When Tl2PdBrCl3 (space group Amm2, No. 38) is calculated with r2SCAN+rVV10, the Pd–Cl nearest-neighbor distance is 2.31 Å, the Pd–Br nearest-neighbor distance is 2.44 Å and the Tl–Cl nearest-neighbor distance is 3.25 Å.